Within HSE12s+SOC, Lu2ZnSi2 (space group Immm) is found to have a cell volume of 193.2 Å³ and a number of formula units Z of 2.
Ba2WO4 (space group I4/mmm) was studied in r2SCAN, where its cell volume equals 217.2 Å³, its number of atoms in the cell equals 14 and its volume per atom equals 15.51 Å³.